Computed values

NiAuAl (space group I4mm) / DFT (r2SCAN) / per-atom electron population of the occupied Ni(3d) states 9.0 / occupied Ni 3d band centre relative to EF -1.72 eV / per-atom electron population of the occupied Au(5d) states 9.6 / occupied Au 5d band centre relative to EF -5.41 eV / per-atom electron population of the occupied Al(3p) states 2.5 / occupied Al 3p band centre relative to EF -4.64 eV
a-Ge–As–Te–S (30 at.% Ge, 7 at.% As, 28 at.% Te and 35 at.% S) / r²SCAN+rVV10 (remark: a learned potential made the glass) / electronic contribution to the dielectric constant 8.57 / static relative permittivity 13.1
Mn3Pb (space group P63/mmc) / DFT (r2SCAN) / magnetic moment 3.0 Bohr magnetons per atom
MnIr8 (space group I4/mmm), (301) slab, terminated by MnIr8 over MnIr8 / DFT (r2SCAN) / directionally averaged tensile surface stress 3.9 N/m